Simulation summary

Rb2PuO3 (C2/m) / r²SCAN / conduction-band effective mass along a: 5.4 m₀
CuFe7Au6O14 (R-3), temperature: 300, grain: 50 / Boltzmann equation in PET-OMat, on a structure that the potential relaxed and DFT didn't / mean lattice thermal conductivity κ_L at 300 K (BTE, machine learning potential): 15.81 W/(m·K) / lattice thermal conductivity (LTC) along the highest-LTC direction, MLFF-based BTE, 300 K: 23.15 W/(m·K) / MLIP-BTE phonon thermal conductivity at 300 K, minimised over all directions: 12.14 W/(m·K) / MLIP-based Boltzmann-transport lattice thermal conductivity anisotropy (highest/lowest direction) at 300 K: 1.91 / isotropic average of κ_l at 300 K in the absence of isotopic disorder (MLFF-based Boltzmann transport calculation): 15.88 W/(m·K) / mean relative phonon linewidth at 300 K (BTE, machine-learning potential): 1.38 %
Mo(110) on top of anti-CdI2-type Nb₂C(011̄1) / r2SCAN+rVV10 / work of separation: 4.52 J m-2 / W_adh (upper limit 2 × metal surface energy): 4.52 J m-2 / angle of contact: 70 deg / separation between the metal and substrate slabs: 1.96 angstrom
Y5AuGa4 (P4/mmm) / r²SCAN / d_NN(Y–Ga): 3.08 angstrom / d_NN(Y–Au): 3.10 angstrom
Rb2PuZrTe4 (P2/m) / r2SCAN+rVV10 / magnetisation μ_0M: 0.25 T / DOS spin polarization at E_F: 99 %
AgMgO₆Pt₂ (Cmmm, No. 65), calculated at 600 K / r²SCAN / median mean free path Λ of thermal energy carriers: 22 nm / κ-weighted median phonon speed: 2.9 km s⁻¹ / median relaxation time of heat-carrying phonons: 7.2 ps
ordered In₀.₈Ga₀.₂As (I4̄, No. 82) / GGA-PBEsol / volume per atom: 27 A^3/atom
Y7AgS5 (Cmcm) / r²SCAN / principal component of the electric field gradient at the silver site: -7.95 ×10²¹ V/m² / electric field gradient asymmetry η at the silver nucleus: 0.37
GeNa₂S₃ (P2₁/c, No. 14) / r²SCAN / m*_DOS (electrons): 0.60 m₀ / conduction band effective density of states N_c at 300 K: 1.2e+19 per cm³ / gap to the next-higher conduction band: 0.25 eV / m_h*: 1.0 m₀ / hole DOS effective mass: 1.3 m₀ / VB effective density of states at 300 K: 3.8e+19 per cm³
Zr3Mn8Si (Cm) / r²SCAN / average partial charge on zirconium by Bader partitioning: 1.23 e / average partial charge on manganese by Bader partitioning: -0.36 e / average partial charge on silicon by Bader partitioning: -0.77 e
CoSc₅ (C2/m, No. 12) / r²SCAN / elastic stiffness constant C44: 41.6 GPa / elastic stiffness constant C55: 34.5 GPa / elastic stiffness constant C66: 37.8 GPa / elastic stiffness constant C15: -5.1 GPa / elastic stiffness constant C25: -5.1 GPa / elastic stiffness constant C35: 9.6 GPa
Hf3Pt4Sb4 (I-42m) / r²SCAN / rigidity modulus: 53.7 GPa / E-modulus: 141 GPa / Poisson's ratio (μ): 0.32 / ρ: 11.9 g cm⁻³ / bulk modulus: 128 GPa / universal anisotropy index (5G_V/G_R + K_V/K_R − 6): 0.18
amorphous In55Ge21Sn14W10 oxide / r2SCAN+rVV10 (remark: a learned potential made the glass; this method failed its lab check; its conductivities tend to be low) / diffuson thermal conductivity (Allen-Feldman) at 300 K: 0.650 W/(m·K) / thermal diffusivity D at T = 300 K: 0.279 mm²/s
CdF₆Pd (R3̄, No. 148), F-site vacancy / HSE / charge-state transition level (0/1+) referenced to the VBM: 1.25 eV / charge-state transition level (0/1+) under the CBM: 2.83 eV / charge-state transition level (1−/0) referenced to the VBM: 3.87 eV / charge-state transition level (1−/0) under the CBM: 0.21 eV
Rh₁₂Ti₃V (P4/mmm, No. 123) / r²SCAN / imaginary part of the interband dielectric function at 3 eV: 28 / imaginary part of the interband dielectric function at 5 eV: 6.3
rhombohedral yttrium oxide fluoride (R3̄m, No. 166), Zr at the Y position / r2SCAN with HSE06 band edges / 300 K emission peak width (FWHM) for capture of a VBM hole by the 0 charge state: 0.72 eV
GeHP (Cmc2₁, No. 36) / r2SCAN+rVV10 shifted to the HSE06 gap / computed absorption edge offset above E_g: 0.20 eV / direct absorption edge (α = 10 μm⁻¹): 2.95 eV / direct-transition absorption coefficient α(589 nm): 0.54 per μm / ideal PCE at 0.5 μm absorber thickness (direct transitions only): 17.1 %
Mn2Pd9Ag (P4/mmm) / r²SCAN / d_NN(Mn–Pd): 2.74 angstrom / nearest-neighbour spacing d(Pd–Pd): 2.75 angstrom / d_NN(Pd–Ag): 2.77 angstrom
Nb5Pb (Cmmm) / GGA-PBEsol / elastic Debye temperature θ_D: 294.2 K
C₁₅H₈Cl₄N₂O (P1̄, No. 2) / r2SCAN+rVV10 / E(VB) − E(VB−1): 0.09 eV
As₃RbSn₃ (Pnma, No. 62), temperature: 300 / GGA-PBEsol / PBEsol phonon thermal conductivity in the c direction at 300 K from the Boltzmann transport equation: 0.29 W/(m·K)
O₇SrTi₂Zn₂ (Imm2, No. 44), calculated at 600 K / r²SCAN / cutoff frequency for 50% of the phonon heat transport in 100 nm grains: 78 cm^-1 / cutoff frequency for 90% of the phonon heat transport in 100 nm grains: 392 cm^-1
BaYPd2 (P4/mmm) / r²SCAN / bulk modulus K: 57 GPa
AgPdSc₂ (Fm3̄m, No. 225), neutral Sc-on-Pd antisite defect, cell size N_atoms = 32 / PBEsol+DMFT / largest long-lived d-shell local moment in the paramagnetic state: 0.026 μ_B / highest instantaneous on-site magnetic moment of the d electrons: 0.762 μ_B
N₁₂P₆SZn₄ (I4̄3m, No. 217), Mn at the Zn position / r2SCAN with HSE06 band edges / charge-state transition level (1+/2+) referenced to the VBM: 0.28 eV / charge-state transition level (1+/2+) under the CBM: 5.55 eV / charge-state transition level (0/1+) referenced to the VBM: 0.96 eV / charge-state transition level (0/1+) under the CBM: 4.87 eV / charge-state transition level (1−/0) referenced to the VBM: 5.63 eV / charge-state transition level (1−/0) under the CBM: 0.20 eV
BaBi₂O₄ (C2/m, No. 12) / r2SCAN and r2SCAN+rVV10 / ε_s: 20
Cu₃S₂₄Ta₈ (Pm, No. 6) / r²SCAN / nearest-neighbour spacing d(S–S): 2.05 angstrom / d_NN(Ta–S): 2.16 angstrom / d_NN(Cu–S): 2.27 angstrom
D1a Ni₄W / GGA-PBEsol / mean density of states in a window of roughly ±0.2 eV centred on E_F: 0.926 states/eV per atom / Drude ħω_p (rms average over x, y and z): 3.236 eV / Drude ħω_p (c-axis component): 3.871 eV / mean ρ_0 × λ over crystal directions: 11.84 10⁻¹⁶ Ω m² / in-plane ρ_0 × λ (⊥ c): 14.37 10⁻¹⁶ Ω m² / ρλ along the c-axis: 8.757 10⁻¹⁶ Ω m²
C-type yttrium sesquioxide, Zn at the Y position / HSE (remark: the host may rearrange around Zn_Y(+1)) / defect magnetic moment μ in the q = +1 state: 2 μ_B
AgGe₂P₃ (Cmc2₁, No. 36) / r²SCAN / volume per atom: 21 A^3/atom
zinc-blende gallium mononitride / r²SCAN / slope of the CB edge energy vs. temperature at T = 300 K in a fixed cell: -0.15 meV/K / CBM ZPR (fixed lattice): -79 meV / conduction band edge shift at 300 K (fixed lattice): -104 meV
BrH₂La (R3̄m, No. 166) / r2SCAN+rVV10 / CBM effective mass: 2.60 m₀